Calculated properties

hexagonal NbN(10-11) on top of TiO2(110) (P4_2/mnm), coincidence cell 4 was studied in r2SCAN+rVV10, where its shortest interatomic distance across the interface equals 1.90 Å and its interface dipole potential equals -1.52 eV.
Within MS2, LuIr2 (Fd-3m) is found to have an electronic DOS in a window of about ±0.2 eV centered on the Fermi energy of 0.674 states/eV per atom.
NbPd4Pt2 (P1) was studied in r²SCAN, where its formation energy equals -0.33 eV per atom.
Within r2SCAN+rVV10, CsNaZnS2 (C2/c) (remark: elastically unstable) is found to have a density of 3.68 g/cm^3.
SrHgF5 (C2/c) was studied in r²SCAN, where its effective mass of electrons along the crystallographic c axis equals 9.3 m0, its electron mass parallel to the b-axis equals 9.9 m0 and its effective mass of electrons normal to the (100) plane equals 13 m0.
Within r2SCAN+rVV10, CuSe2(001) on top of MgTe2O5(010), coincidence cell 3 is found to have a shortest interatomic distance across the interface of 2.06 Å and an interface dipole potential of 0.0377 eV.
Within r2SCAN + spin-orbit coupling, valence-band holes in MgBeSi2As4 (I-4) is found to have a (S²σ/τ)_max at T = 300 K subject to abs(S) ≥ 100 μV/K of 10 ×10¹⁰ W/(m K² s).
Within r2SCAN, harmonic, delafossite copper indium oxide (R-3m) is found to have a highest Γ phonon frequency (with NAC) of 715 cm-1.
Within r2SCAN+rVV10, Cd(0001)/B2O3(01−11) (trigonal boria structure) (remark: this method failed a lab check: a work of adhesion's change between two substrates) is found to have a W_sep of 0.25 J/m², an adhesion work (no more than twice the surface energy of the metal) of 0.25 J/m² and an angle of contact of 117 °.
Within r2SCAN + spin-orbit coupling, Mg2TeI2 (R-3m) is found to have an energy separation of the spin-split valence bands of 0.00 meV, a linear spin-splitting coefficient for holes of 0.00 eV Å, a spin splitting ΔCB of 0.00 meV and a conduction-band spin-splitting constant α of 0.00 eV Å.
CaSi3 (I4/mmm) was studied in r²SCAN, where its rigidity modulus equals 48.8 GPa, its Young's modulus E equals 115 GPa, its ν equals 0.18, its density equals 2.78 g/cm^3, its bulk modulus B equals 60.7 GPa and its universal elastic anisotropy index equals 0.12.
RuTa2O7F (Cmmm) was studied in HSE06, where its calculated lowest direct bandgap equals 1.91 eV.
Mg8OsAu8Sn10 (I-4m2) was studied in PBEsol, where its rigidity modulus equals 28 GPa and its Young's modulus E equals 75 GPa.
Within r²SCAN, Pr2Mn3Cu9As7 (P-6) is found to have a Fermi-level DOS projected onto Pr 5d orbitals (per eV per Pr atom) of 0.17, a Fermi-level DOS projected onto Mn 3d orbitals (per eV per Mn atom) of 0.11, a Fermi-level DOS projected onto Cu 3d orbitals (per eV per Cu atom) of 0.032, a Fermi-level DOS projected onto As 4s orbitals (per eV per As atom) of 0.005 and a Fermi-level DOS projected onto As 4p orbitals (per eV per As atom) of 0.083.
Within r²SCAN, FeCo4Al (C2/m) is found to have an avg. Bader vol. (Fe) of 10.9 Å^3, an avg. Bader vol. (Co) of 12.9 Å^3 and an avg. Bader vol. (Al) of 5.9 Å^3.
NiRu2Ir3 (C2/m) was studied in r²SCAN, where its volume-normalized absorption cross section of a small nanosphere in water (400–700 nm) equals 6.7 μm²/μm³ and its volume-normalized absorption cross section of a small nanosphere in water (700–1350 nm) equals 1.6 μm²/μm³.